Calculated properties

| crystal | symmetry | method | result |
|---|---|---|---|
| ordered Sc$_{0.2}$In$_{0.8}$N | I-4m2 | LDA | cell volume V (20 atoms) 297.1 Å³ |
| MoPt | P-6m2 | PBE | cell volume V 31.21 Å³; number of atoms in the cell 2 |
| CaBeZr2N4 | Cmcm | r2SCAN | cell volume V 377.6 Å³; number of atoms in the cell 32 |
| RbCoFeF7 | P4mm | r2SCAN | cell volume V 150.6 Å³; number of formula units Z 1; volume per atom 15.06 Å³ |
| Co$_3$CuInBi | P3m1 | vdW-DF-cx | cell volume V (6 atoms) 86.99 Å³ |
| Li$_2$AlInI$_6$ | Fm-3m | PET-OMat-S (machine-learned potential) | cell volume V 1724 Å³; number of atoms in the cell 40 |
| Ge$_4$Se$_3$ | P-31m | HSE06 | cell volume V (14 atoms) 385.0 Å³ |
| SbGa$_2$Al$_3$As$_6$ | P3m1 | HSE06 | cell volume V (12 atoms) 293.7 Å³ |
| Au$_2$ZnSnS$_4$ | I-42m | PBEsol+D3(BJ) | cell volume V 346.8 Å³; number of atoms in the cell 16 |
| Co$_3$Cu$_4$Pt | P3m1 | PBEsol | cell volume V (Z = 1) 93.50 Å³; volume per atom 11.69 Å³ |
| YNiZnSi2 | I-4m2 | PBEsol | cell volume V 153.6 Å³; number of formula units Z 2 |
| Sc2In2Ti3N4 | R-3m | r2SCAN | cell volume V (hexagonal axes, 33 atoms) 433.0 Å³; volume per atom 13.12 Å³ |